Simulation summary

* CuV2O6 in #2, element: Cu: PBEsol+U+V (U and V by linear response) PBEsol+U+V band gap 3.21 eV